{"compound": "CoPtZn2", "space_group": "P4/mmm", "method": "r²SCAN", "real permittivity ε′ at 633 nm": -8.1, "ε_2 at 633 nm": 25}
{"compound": "tetragonal IPdTe", "space_group": "P42/mmc", "method": "r2SCAN+rVV10", "real permittivity ε′ at 633 nm": 5.6, "ε_2 at 633 nm": 15}
{"compound": "tetragonal Cr2FeMnN", "space_group": "P4/mmm", "method": "r²SCAN", "real permittivity ε′ at 633 nm": 7.0, "ε_2 at 633 nm": 21}
{"compound": "orthorhombic CaPd", "space_group": "Cmcm", "method": "r²SCAN", "real permittivity ε′ at 633 nm": -5.9, "ε_2 at 633 nm": 12}
{"compound": "cubic FeMnNiSi", "space_group": "F-43m", "method": "r²SCAN", "real permittivity ε′ at 633 nm": 8.7, "ε_2 at 633 nm": 25}
{"compound": "tetragonal Hf3Re2Zn", "space_group": "P4/mmm", "method": "r²SCAN", "real permittivity ε′ at 633 nm": 11, "ε_2 at 633 nm": 10}
{"compound": "SrCaGaAl", "space_group": "Amm2", "method": "r²SCAN", "real permittivity ε′ at 633 nm": -1.1, "ε_2 at 633 nm": 11}
{"compound": "cubic CuPtRhSn", "space_group": "F-43m", "method": "r²SCAN", "real permittivity ε′ at 633 nm": -4.6, "ε_2 at 633 nm": 14}
{"compound": "tetragonal Ag5Cu3", "space_group": "P4mm", "method": "r²SCAN", "real permittivity ε′ at 633 nm": -14, "ε_2 at 633 nm": 3.1}
{"compound": "hexagonal AgInMg6", "space_group": "P-6m2", "method": "r²SCAN", "real permittivity ε′ at 633 nm": -31, "ε_2 at 633 nm": 23}
{"compound": "monoclinic CoGe3Y2", "space_group": "Cm", "method": "r²SCAN", "real permittivity ε′ at 633 nm": 1.1, "ε_2 at 633 nm": 22}
{"compound": "tetragonal BaMgSn2Zn", "space_group": "I-4m2", "method": "r²SCAN", "real permittivity ε′ at 633 nm": 11, "ε_2 at 633 nm": 23}
{"compound": "Nb2V2C3", "space_group": "C2/m", "method": "r²SCAN", "real permittivity ε′ at 633 nm": 2.0, "ε_2 at 633 nm": 24}
{"compound": "SnTeSe4", "space_group": "P2/m", "method": "r2SCAN+rVV10", "real permittivity ε′ at 633 nm": 18, "ε_2 at 633 nm": 10}
{"compound": "tetragonal EuP2Pd2", "space_group": "I4/mmm", "method": "r²SCAN", "real permittivity ε′ at 633 nm": 2.3, "ε_2 at 633 nm": 14}
{"compound": "monoclinic Cu2Ni2Zn", "space_group": "C2/m", "method": "r²SCAN", "real permittivity ε′ at 633 nm": -7.5, "ε_2 at 633 nm": 18}